First-principles data

When Zr₃W₂Si₃ (P6₃/mcm, #193) is calculated with PET-OMat-S (machine-learned potential), the cell volume (Z = 2) is 273.7 Å³.

We ran PBEsol on Ti5In2C3 (R-3m) and found that its cell volume (hexagonal axes, 30 atoms) is 411.3 Å³.

We ran LDA on Cd₃MgSeTe₃ (R3m, #160) and found that its cell volume (hexagonal axes) is 762.2 Å³ and its number of atoms in the cell is 24.

We ran r2SCAN+rVV10 on LiMgIn (P63/mmc) and found that its cell volume is 128.5 Å³, its number of formula units Z is 2 and its volume per atom is 21.41 Å³.

When Hf₂GaN (R3m, #160) is calculated with MACE-MPA-0 (machine-learned potential), the cell volume (hexagonal axes, Z = 3) is 187.1 Å³.

We ran r²SCAN on La4COS2 (P2/m) and found that its cell volume is 178.1 Å³ and its number of formula units Z is 1.

When CGe₂Si₅ (Pmm2, #25) is calculated with MACE-MPA-0 (machine-learned potential), the cell volume is 144.9 Å³ and the number of atoms in the cell is 8.

When ZrHfC₂ (R3m, #160) is calculated with PBEsol, the cell volume (hexagonal axes) is 379.7 Å³ and the number of atoms in the cell is 24.